First-principles data

Within r2SCAN+rVV10, orthorhombic Ba2CdPaS5 (Cmc21) is found to have a calculated band gap E_g of 0.45 eV.
monoclinic Cs2NaVO4 (P21/m) was studied in r2SCAN, where its V_zz(Na) equals 0.48 ×10²¹ V/m², its EFG asymmetry (Na) equals 0.05, its absolute value of eQV_zz/h at the sodium nucleus equals 1.22 MHz, its maximum sodium nuclear quadrupole resonance (NQR) frequency equals 0.610 MHz, its V_zz(V) equals 0.84 ×10²¹ V/m² and its EFG asymmetry (V) equals 0.73.
monoclinic Se2S (P21) was studied in r2SCAN and r2SCAN+rVV10 (remark: signs depend on the cell's orientation), where its linear electrooptic coefficient r22 (ionic term) equals 3.78 pm/V, its linear electrooptic coefficient r63 (ionic term) equals 1.12 pm/V, its linear electrooptic coefficient r41 (ionic term) equals -0.10 pm/V, its linear electrooptic coefficient r52 (ionic term) equals 0.09 pm/V, its linear electrooptic coefficient r43 (ionic term) equals 0.71 pm/V and its linear electrooptic coefficient r61 (ionic term) equals 0.21 pm/V.
Within PBEsol+DMFT, tetragonal NbTa2Fe3 (P4/mmm) is found to have a largest long-lived d-shell local moment in the paramagnetic state of 0.965 Bohr magnetons, a largest instantaneous d-shell magnetic moment of 1.913 Bohr magnetons and a quasi-particle mass in units of the bare band mass of 2.414.
H_i in triclinic Rb3GePSe7 (P-1) (growth conditions most conducive to defect formation) was studied in r2SCAN+rVV10 with HSE06 band edges (remark: further charges may be stable), where its ΔH_f (E_F = E_VBM + E_g/2) equals 1.65 eV.
Within r2SCAN, tetragonal YNi2Al2 (I4/mmm) is found to have a bulk elastic modulus of 118 GPa.
Within r2SCAN, hexagonal ScTa4S8 (P63/mmc) is found to have a scandium 3d density of states at the Fermi energy per eV per scandium atom of 0.21, a tantalum 5d density of states at the Fermi energy per eV per tantalum atom of 0.80 and a sulfur 3p density of states at the Fermi energy per eV per sulfur atom of 0.091.
Within r2SCAN, BeO (F-43m) (remark: signs depend on the cell's orientation) is found to have a linear electrooptic coefficient r41 (ionic term) of 0.71 pm/V.
Al2B (P-3m1) (on the lattice of Al2C) was studied in r2SCAN+D3(BJ), where its N(E) within ~0.2 eV of E_F equals 0.328 states/eV per atom and its average band velocity magnitude at E_F equals 9.379 10⁵ m/s.
Conduction-band electrons in trigonal Bi4SnTe7 (P-3m1) was studied in r2SCAN + spin-orbit coupling (remark: The undoped crystal's own electrons and holes change the coefficient by 10 μV/K or more up to 10¹⁹ per cm³ at 300 K, up to 10²⁰ at 600 K and up to 10²⁰ at 900 K, and the second set's often at heavier doping and lower temperature too. Those values, of which some even have their sign reversed, hang on the gap, and on giving electrons and holes the same relaxation time. r2SCAN usually makes a gap too narrow. HSE06 gives these bands a gap of 0.06 eV), where its thermopower at 600 K for a doping level of 1e+20 cm⁻³ equals -92 μV/K.
Within r2SCAN, Mo4GaSiC2 (P-6m2) is found to have a silicon 3p occupation number per atom of 2.7, a Si 3p-band center vs. E_F (occupied states) of -4.15 eV, a carbon 2p occupation number per atom of 3.1 and a C 2p-band center vs. E_F (occupied states) of -5.79 eV.
hexagonal Na6WP4 (P63mc) was studied in r2SCAN, where its electron mass m* in the basal (ab) plane equals 3.7 m_0 and its m_e*[001] equals 1.2 m_0.
The O_F-F_i complex in cubic calcium fluoride (Fm-3m) was studied in HSE06 (remark: O_F–F_i(+2) has rearranged away from the named sites), where its total magnetic moment in charge state +2 equals 0 Bohr magnetons.
O 1s in finnemanite (Pb5As3O9Cl) (reference: IrO2, in space group 136) was studied in r2SCAN, where its electron binding energy with the valence band edge E_v taken as zero equals 528.53 eV, its core-level shift equals -1.47 eV, its core-level shift excluding final-state screening equals -2.56 eV and its screening contribution to the core-level shift equals 1.09 eV.
monoclinic BVO (C2/c) was studied in r2SCAN, where its volumetric mass density equals 7.31 g/cm3, its formation energy ΔE_cp relative to the most competing phases equals 80 meV per atom and its cohesive energy equals 5.09 eV/atom. Experimentally, BiVO4 (pucherite, Pbcn) has a density of 6.69 g/cm³.
Within r2SCAN+rVV10, monoclinic Sc5MgSb6 (C2/m) is found to have a density of electronic states at ε_F of 0.21 per eV per atom.